First-principles data

| compound | space group | system | functional | remark | result | measured |
|---|---|---|---|---|---|---|
| Zr2SeS3 | C2/m | holes | r2SCAN + SOC | The undoped crystal's own electrons and holes change the coefficient by 10 μV/K or more up to 10¹⁹ per cm³ at 900 K, and the second set's often at heavier doping and lower temperature too. Those values hang on the gap, and on giving electrons and holes the same relaxation time. r2SCAN usually makes a gap too narrow. HSE06 gives these bands a gap of 1.26 eV | thermoelectric power (TEP) at 900 K with doping of 1e+18 per cubic centimetre 150 μV K⁻¹; thermoelectric power (TEP) at 900 K with doping of 1e+19 per cubic centimetre 481 μV K⁻¹; thermoelectric power (TEP) at 900 K with doping of 1e+20 per cubic centimetre 305 μV K⁻¹; thermoelectric power (TEP) at 900 K with doping of 1e+21 per cubic centimetre 125 μV K⁻¹ | - |
| HfZrPd₂ | Amm2 | - | r2SCAN | - | total DOS at the Fermi energy calculated with SOC 0.53 per eV per atom | - |
| film of calcium stannate (0001) (R3̄) on calcium orthostannate (010) (Pbam) | - | - | r2SCAN+rVV10 | - | work of separation (WoS) 1.36 J m⁻²; minimum distance across the interface d_min 2.19 Å; interfacial dipole shift -0.246 eV | - |
| In0.1875Ga0.8125As0.0625Sb0.9375/In0.25Al0.5625Ga0.1875As0.5625Sb0.4375 on GaSb(001) | - | - | HSE06 + SOC | - | E_c(In₀.₂₅Al₀.₅₆₂₅Ga₀.₁₈₇₅As₀.₅₆₂₅Sb₀.₄₃₇₅) - E_c(In₀.₁₈₇₅Ga₀.₈₁₂₅As₀.₀₆₂₅Sb₀.₉₃₇₅) 0.180 eV; E_v(In₀.₁₈₇₅Ga₀.₈₁₂₅As₀.₀₆₂₅Sb₀.₉₃₇₅) - E_v(In₀.₂₅Al₀.₅₆₂₅Ga₀.₁₈₇₅As₀.₅₆₂₅Sb₀.₄₃₇₅) 0.451 eV; calculated E_g(In₀.₁₈₇₅Ga₀.₈₁₂₅As₀.₀₆₂₅Sb₀.₉₃₇₅) 0.380 eV; calculated E_g(In₀.₂₅Al₀.₅₆₂₅Ga₀.₁₈₇₅As₀.₅₆₂₅Sb₀.₄₃₇₅) 1.01 eV | - |
| K₃Li₂ScF₉ | P3̄m1 | - | r2SCAN | - | Curie point T_c 137 K; T_MF 345 K; Curie-Weiss temperature θ_CW 345 K; magnon energy bandwidth 921 meV | - |
| Sr6SiGeO2 | Imm2 | - | PBEsol | without LO-TO splitting | top zone-centre optical mode 345 cm-1 | - |
| SiO₂ | P1 | - | r2SCAN | - | mean electronic dielectric constant ε_∞ 1.976; long-wavelength refractive index n_∞ averaged over polarisation directions 1.406 | SiO2 (amorphous): electronic permittivity = 2.13; SiO2 (quartz, P3121): refractive index = 1.553 (at 589.3 nm, 293 K) |
| La₂ScIn₂ | Immm | - | r2SCAN | - | volume 31.6 Å^3/atom | - |
| Ni₃OF₅ | P1 | - | r2SCAN+U | - | stiffness coefficient c45 18.5 GPa; stiffness coefficient c46 5.2 GPa; stiffness coefficient c56 16.0 GPa | - |
| Al0.8125Ga0.1875As0.625P0.375/Al0.1875Ga0.8125As on GaAs(001) | - | - | HSE06 + SOC | - | E_c(Al₀.₁₈₇₅Ga₀.₈₁₂₅As) - E_c(Al₀.₈₁₂₅Ga₀.₁₈₇₅As₀.₆₂₅P₀.₃₇₅) 0.105 eV; E_v(Al₀.₈₁₂₅Ga₀.₁₈₇₅As₀.₆₂₅P₀.₃₇₅) - E_v(Al₀.₁₈₇₅Ga₀.₈₁₂₅As) -0.493 eV; calculated E_g(Al₀.₈₁₂₅Ga₀.₁₈₇₅As₀.₆₂₅P₀.₃₇₅) 1.922 eV; calculated E_g(Al₀.₁₈₇₅Ga₀.₈₁₂₅As) 1.534 eV | - |
| pyrochlore Ca₂Sb₂O₇ | - | - | HSE06 | - | clamped-ion dielectric permittivity ε(∞) 3.62; refractive index n 1.90; birefringence magnitude 0.000; sub-bandgap reflectance 0.097; electronic polarizability α_e 15.4 Å³ per formula unit | - |
| Hf3Ti3CoTe2 | P-62m | - | r2SCAN | - | DOS at E_F 0.59 per eV per atom | - |
| Sc₂Pd₃Si₅ | Ibam | - | r2SCAN | - | N_3d(E_F) of Sc in states/(eV·Sc atom) 0.54; N_4d(E_F) of Pd in states/(eV·Pd atom) 0.14; N_3p(E_F) of Si in states/(eV·Si atom) 0.20 | - |
| Ir₂ZnB | P6₃/mmc | Mössbauer signal from 193Ir nuclei | r2SCAN | - | Ir Mössbauer shift δ (w.r.t. Ir metal) -0.38 mm/s | - |
| Cu₂MoSe₄ | I4̄2m | hole carriers | HSE06 + SOC | - | peak thermoelectric power factor per relaxation time at room temperature 10 ×10¹⁰ W/(m K² s); peak thermoelectric power factor per relaxation time at 600 K 31 ×10¹⁰ W/(m K² s); peak thermoelectric power factor per relaxation time at 900 K 51 ×10¹⁰ W/(m K² s) | - |
| Ti₂Ni₂InSb | I4̄2d | - | HSE06 + SOC | - | Seebeck coefficient S of the undoped material at room temperature -374 μV K⁻¹; Seebeck coefficient S of the undoped material at 600 K -203 μV K⁻¹; Seebeck coefficient S of the undoped material at 900 K -161 μV K⁻¹ | - |